Calculated properties

crystal & symmetry & system & functional & result \\
\hline
ErMoO₄F & P2₁/c & O-on-F antisite defect (O_F), Δμ at the growth limit of lowest defect ΔH_f & r2SCAN with HSE06 band edges & formation energy for E_F in the middle of the band gap 1.34 eV \\
ScO & P6₃/mmc & - & hybrid DFT (HSE06) & atomic volume 11.0 A^3/atom \\
Mg₄Pd₃In & P4/mmm & uniaxial strain ∥ [001]: +2.4% & DFT (r2SCAN) & atomic volume 17.1 A^3/atom \\
Cu₆NbVSe₈ & P4̄2m & - & DFT (r2SCAN) & NN V–Se separation 2.35 angstrom; NN Cu–Se separation 2.40 angstrom; NN Nb–Se separation 2.45 angstrom \\
NiPt & R-3m & - & DFT (r2SCAN) & Ni 3d orbital occupancy per atom 8.7; band center ε_3d − E_F of occupied Ni states -2.22 eV; Pt 5d orbital occupancy per atom 9.0; band center ε_5d − E_F of occupied Pt states -3.88 eV \\
BaYCr2O8 & C2 & - & r2SCAN+U shifted to the HSE06 gap & refractive index (589 nm, 10° from c) 0.83; refractive index at 589 nm for light polarized along b 1.23; refractive index at 589 nm nearly normal to the bc plane 1.57 \\
HfPS & Immm & - & DFT (r2SCAN) & wavelength of the reflectance dip 720 nm; reflectivity at the dip 30 % \\
MgAg₄Sn & F4̄3m & - & hybrid DFT (HSE06) & softest optical mode frequency at q = 0 (negative if unstable) -44.92 cm^-1 \\